Calculated properties

Calculations on B2 ErMg(100) on top of orthorhombic Si₂CN₄(100) with r2SCAN+rVV10 yield a shortest interatomic distance across the interface of 2.19 angstrom and an interface dipole potential of -1.06 eV.

Calculations on trigonal SiO₂(101̄0) on top of cubic AlP(110) with r2SCAN+rVV10 yield a shortest interatomic distance across the interface of 1.69 angstrom.

Calculations on cubic YIr₂(111) on top of tetragonal MgF₂(101) with r2SCAN+rVV10 yield a shortest interatomic distance across the interface of 2.25 angstrom.

Calculations on A15 Nb₃Au(111) on top of trigonal Ge₂Sb₂Te₅(0001) with r2SCAN+rVV10 yield a shortest interatomic distance across the interface of 2.80 angstrom and an interface dipole potential of -0.80 eV.

With r2SCAN+rVV10, we obtain for Pm-3m TbMg(110) on Pnnm InS(100) a shortest interatomic distance across the interface of 2.45 angstrom and an interface dipole potential of -1.77 eV.

Calculations on Fm-3m Al(111) on P3121 GaPO4(0001) with r2SCAN+rVV10 yield a shortest interatomic distance across the interface of 1.85 angstrom and an interface dipole potential of -1.45 eV.

Calculations on monoclinic Ga₂S₃(010) on top of rhombohedral CuInO₂(112̄0) with r2SCAN+rVV10 yield a shortest interatomic distance across the interface of 1.90 angstrom.

With r2SCAN+rVV10, we obtain for cubic Ba₃SnO(100) on top of rock-salt KF(100) a shortest interatomic distance across the interface of 2.61 angstrom and an interface dipole potential of 1.31 eV.